Computed values

compound	space group	case	expt.	method	calculated minimum direct band gap [eV]
ZrO2	P42/nmc	-	ZrO2 (tetragonal, P42/nmc): smallest direct gap = 5.87 eV (film, nanostructure, 5 nm layers in Al2O3 nanolaminate, Al2O3 absorption subtracted, optical transmission and reflection)	evGW0@PBEsol	6.083
ordered In0.25Al0.75N	Amm2, No. 38	[100] axis strained by -2.4%, remaining dimensions unchanged	-	r²SCAN	2.410
LuAlO3	R32, No. 155	-	-	MS1	4.828
ordered Mg0.5Zn0.5PbTe2	Pmm2, No. 25	-	-	B3LYP	1.686
KAgTlAlS4	I-4, No. 82	-	-	LMBJ	2.476
BaTa2S6	C2/m, No. 12	-	-	r2SCANh	2.194
Cs2NaInH6	Fm-3m, No. 225	under 4.5 GPa	-	GW (G0W0 from HSE06)	4.162
ordered Hf0.75Ti0.25Se2	-	isolated sheet	-	HSE06	0.926